Calculated properties

1. copper beryllium gallium selenide (CuBeGaSe3) (space group No. 9): r2SCAN meta-GGA unit-cell volume 483.8 Å³, number of atoms in the cell 24
2. Ba1 La1 Na1 O6 W1 (space group No. 4): r²SCAN+U unit cell volume (20 atoms) 283.0 Å³, volume per atom 14.15 Å³